crystal; space group; functional; total magnetic moment [μB per formula unit]
monoclinic K₇Al₂Sb₅; P2₁/m; r2SCAN+rVV10; 0.00
YAu2Zn; Fm-3m; r²SCAN; 0.00